## Rb2WBr5Cl [Fmm2, #42]
r²SCAN+U+rVV10 results
3p orbital population per Cl atom (occupied states): 5.5
centre of gravity of the occupied Cl 3p states with respect to the top of the valence band: -2.62 eV

## CuZn2GaTe4 [I-42m, #121]
r²SCAN+SOC results
remark: The undoped crystal's own electrons and holes change the coefficient by 10 μV/K or more up to 10¹⁸ per cm³ at 900 K, and the second set's often at heavier doping and lower temperature too. Those values hang on the gap, and on giving electrons and holes the same relaxation time. r2SCAN usually makes a gap too narrow. HSE06 gives these bands a gap of 1.54 eV
intrinsic thermopower at 600 K with a scattering rate proportional to the density of states: -460 μV/K
intrinsic thermopower at 900 K with a scattering rate proportional to the density of states: -265 μV/K

## Hf2TiS6 [P-3m1, #164], (0001) biaxial strain, ε∥ = +2%, ε⊥ = 0
HSE06+D3 results
minimum optical phonon frequency ω_min at the Γ point (imaginary modes negative): 14.02 1/cm

## CoTiTe2 [Cmce]
r²SCAN+SOC results
magnetocrystalline anisotropy K: 1.09 MJ/m³
magnetocrystalline anisotropy (MCA): 0.62 meV per magnetic atom
μ₀M_spin: 0.13 T

## ZnPt5P [P4/mmm, #123]
PBEsol results
electronic DOS in a window of about ±0.2 eV centered on the Fermi energy: 0.425 states/eV per atom

## bixbyite indium(III) oxide, Mo-on-In substitution complexed with a Zr-on-In substitution
HSE06 results
M_tot (q = +4): 0 μ_B
M_tot (q = +3): 1 μ_B
M_tot (q = +2): 2 μ_B

## ferroelectric tin hypothiodiphosphate (010) surface, terminated by half a layer of S, with half a layer of S and SnP beneath, from the bulk band edges
HSE06 results
surface ionization potential (IP): 6.39 eV

## C5H3N3O2 [P21/c, #14]
r²SCAN+rVV10 results
mean Bader basin volume V_Bader of C: 7.2 Å^3
mean Bader basin volume V_Bader of H: 3.3 Å^3
mean Bader basin volume V_Bader of O: 17.5 Å^3
mean Bader basin volume V_Bader of N: 15.9 Å^3

## CsMn(PO4)2 [C2/m]
r²SCAN+U shifted to the HSE06 gap results
refractive index extrapolated to infinite wavelength: 3.71
optical dielectric constant: 13.7
n at 589 nm: 1.87
static electronic birefringence: 2.946
optical anisotropy Δn (589 nm): 0.382
photon energy hν at the 1 per micron onset of direct absorption: 0.29 eV

## BaCaCu2As2 [P-3m1]
r²SCAN results
calculated bandgap energy: 0.00 eV

## Al5Sb3Se3 [Pmm2, #25], +2.4% strain along the [010] axis, no transverse cell relaxation
r²SCAN+D4 results
harmonic mean of the directional hole effective masses: 0.282 m_0

## Zn3InBi3 [P3m1]
r²SCAN+rVV10 results
net magnetic moment μ: 0.00 μB/atom